Within r2SCAN+rVV10 with HSE06 band edges, LaSF(001)/tetragonal BaTiO3(100) is found to have a valence band offset E_v(film) − E_v(substrate) of 0.252 eV and a conduction band offset E_c(film) − E_c(substrate) of -0.679 eV.
Within r2SCAN with HSE06 band edges, the VPd3/AlSb(110) contact (remark: this method failed its lab check) is found to have an n-SBH of 0.95 eV and a p-SBH of 0.62 eV.
CaMg5Pd2 (Immm) was studied in r2SCAN, where its lightness in the CIE L*a*b* color space equals 91, its a* value equals 0.00, its CIELAB b* equals 7 and its CIELAB chroma C* equals 7.
InKSiSe2S (C2/m, no. 12) was studied in r2SCAN+rVV10, where its size of the In NMR quadrupolar coupling C_Q equals 135 MHz, its highest ν_NQR(In) equals 22.5 MHz, its electric field gradient (EFG) V_zz at silicon nuclei equals 1.91 ×10²¹ V/m², its Si-site field-gradient asymmetry parameter equals 0.71, its electric field gradient (EFG) V_zz at sulfur nuclei equals -11.3 ×10²¹ V/m² and its S-site field-gradient asymmetry parameter equals 0.70.
UCsS3 (Pm-3m, no. 221) was studied in r2SCAN+rVV10, where its net spin moment equals 0.00 μ_B/atom.
Within r2SCAN, Cu5PdSc6 (Cmmm, no. 65) is found to have an unscreened plasma frequency of 4.39 eV, a root-mean-square Fermi velocity of 4.53 ×10⁵ m/s, a ρ·λ of 12.3 ×10⁻¹⁶ Ω m², a plasma frequency along the direction where it is lowest of 4.08 eV, an ω_p,max of 4.81 eV and a resistivity × MFP along the best axis of 10.7 ×10⁻¹⁶ Ω m².
Within r2SCAN+rVV10, PaHoBa2Sb4 (P2/m, no. 10) (remark: 4f levels left out) is found to have an E_hull of 8 meV atom⁻¹, a calculated density of 6.79 g/cm^3 and a heat of formation with spin-orbit effects included of -1.138 eV atom⁻¹.
Substitutional chromium on the zinc site in wurtzite-stannite ZnCu2GeS4 (Pmn21, no. 31) (under the most favorable growth conditions for the defect) was studied in r2SCAN with HSE06 band edges, where its formation energy ΔE_f with the Fermi level at the center of the bandgap equals 1.18 eV.